Computed values

Compound & Symmetry & Functional & Shear modulus of elasticity [GPa] & Elastic modulus [GPa] \\
\hline
CuTcO4 & I-4 & r2SCAN+U & 3 & 6 \\